According to r2SCAN, CaYCuGa intermetallic (F-43m) has a lowest optical-branch frequency at the BZ center (negative for an imaginary mode) of 72.71 cm^-1.
At the r2SCAN level, potassium manganese copper arsenide (KMnCuAs2) (I-4m2) shows a saturation magnetization of 0.32 T and a Fermi-level spin polarization of 100 %.
According to HISS, a neutral vacancy on the Sn sublattice (VSn) (4-fold site) in palladium tin antimonide (Pd2Sn4Sb) (R-3m) (calculated in a cell of 28 atoms) has a near-Fermi-level density of states (DOS, window half-width ≈ 0.4 eV) of 0.377 states/eV per atom.
According to r2SCAN with HSE06 band edges, an O interstitial (O_i) in magnesium tin oxide (MgSn2O5) (Cmcm) has a (+2/+1) level relative to the valence band maximum of 0.78 eV, a (+2/+1) level's depth below the conduction band minimum of 2.82 eV, a (+1/0) level relative to the valence band maximum of 1.09 eV, a (+1/0) level's depth below the conduction band minimum of 2.51 eV, a (0/-2) level relative to the valence band maximum of 2.95 eV and a (0/-2) level's depth below the conduction band minimum of 0.65 eV.
According to PBEsol, cesium sodium aluminum chloride (Cs2NaAlCl6) (Fm-3m) has a volume of 26.6 Å^3/atom.
At the HSE06 level, potassium magnesium vanadium fluoride (K2MgV3F12) (C2/m) shows a calculated E_g of 0.00 eV.
According to r2SCAN+rVV10 with HSE06 band edges, a Ge-on-Te antisite (GeTe) in Sc2GeTe4 (C2/m) (4i, frac. coords. 0.37 0 0.02, growth conditions minimizing the defect's E_form) (remark: further charges may be stable) has a formation energy at the VBM for charge state +2 of 2.41 eV, a formation energy at the VBM for charge state +1 of 2.50 eV, a formation energy at the VBM for charge state 0 of 2.54 eV, a formation energy at the VBM for charge state -1 of 2.65 eV and a formation energy at the VBM for charge state -2 of 2.77 eV.
According to r2SCAN+U, manganese chromium tin oxide (MnCrSnO6) (P42nm) has a d_NN(Mn–O) of 1.89 Å, a d_NN(Cr–O) of 1.90 Å and a d_NN(Sn–O) of 2.03 Å.
At the r2SCAN with HSE06 band edges level, an O interstitial (O_i) in lanthanum tungsten oxide (La2WO6) (Pmn21) (remark: further charges may be stable) shows a (0/-1) level relative to the valence band maximum of 1.74 eV, a (0/-1) level's depth below the conduction band minimum of 2.60 eV, a (-1/-2) level relative to the valence band maximum of 1.94 eV and a (-1/-2) level's depth below the conduction band minimum of 2.40 eV.
At the r2SCAN level, TaNb3Mo intermetallic (Cm) shows an interband contribution to ε_2 at 3 eV of 18 and an interband contribution to ε_2 at 5 eV of 20.
At the r2SCAN level, FeCoNiAl (F-43m) shows a shear elastic modulus of 94.0 GPa, a Young's modulus of 241 GPa, a ν of 0.28, a volumetric mass density of 7.12 g cm⁻³, a K of 182 GPa and a universal anisotropic index of 1.9.
According to r2SCAN, enargite-type Cu3PSe4 has a slope of E_g(T) at T = 300 K of -0.17 meV/K, a zero-point renormalisation (ZPR) of E_g of -45 meV, a band-gap renormalisation ΔE_g at T = 300 K of -72 meV, a change in band gap from 0 to 300 K of -27 meV and an average electronic dielectric constant of 12.50.